Calculated properties

* Ca3Sn2S7 [Ima2]: r2SCAN+rVV10 formation enthalpy -1.45 eV atom⁻¹
* PaRb₄O₅ [I4]: DFT-r2SCAN magnetic polarization J 0.055 T